Calculated properties

crystal; symmetry; method; result
LaIr2; Fd-3m; r²SCAN; "unit cell volume (Z = 8) 457.9 Å³; volume per atom 19.08 Å³"
Na3Li3Zn2NiO6; P31m, No. 157; r²SCAN; "unit cell volume 160.0 Å³; number of atoms in the cell 15"
beta-cristobalite-type GeO2; I-42d; r²SCAN; unit cell volume (12 atoms) 192.2 Å³
InGaPSb; R3m; r²SCAN; "unit cell volume (hexagonal axes) 656.4 Å³; number of atoms in the cell 24; volume per atom 27.35 Å³"
CaIrF7; C2/m; GGA-PBE; unit cell volume (36 atoms) 559.8 Å³
gallium phosphide; P-6m2, No. 187; PBE+SOC; "unit cell volume 36.26 Å³; number of atoms in the cell 2; volume per atom 18.13 Å³"
SnPbS2; R-3m, No. 166; GGA-PBEsol; "unit cell volume (hexagonal axes) 295.6 Å³; number of formula units Z 3"
SrCaAuBi; F-43m, No. 216; MACE-MPA-0 (machine-learned potential); "unit cell volume (16 atoms) 478.4 Å³; volume per atom 29.90 Å³"
eta-Ti3N2; -; r²SCAN; unit cell volume (hexagonal axes, 15 atoms) 167.2 Å³
B1 barium sulfide; -; PET-OMAD-S (machine-learned potential); "unit cell volume 255.5 Å³; number of atoms in the cell 8; volume per atom 31.94 Å³"
Be2Zn3SeSTe3; Pm, No. 6; PET-MAD-S 1.6 (machine-learned potential); "unit cell volume 464.2 Å³; number of atoms in the cell 20"
delta3-molybdenum mononitride; -; PET-OMAD-S (machine-learned potential); unit cell volume (Z = 8) 157.0 Å³
LiSbTe2; Pmma; MACE-MPA-0 (machine-learned potential); "unit cell volume (8 atoms) 230.1 Å³; volume per atom 28.77 Å³"
hafnium ditelluride; P-3m1, No. 164; optB88-vdW; "unit cell volume 94.87 Å³; number of atoms in the cell 3"
SrVN2; P2_1/c, No. 14; GGA-PBEsol; unit cell volume (Z = 4) 233.2 Å³
RhPd3ZnIn3; Fd-3m, No. 227; r2SCAN+rVV10; unit cell volume (128 atoms) 2071 Å³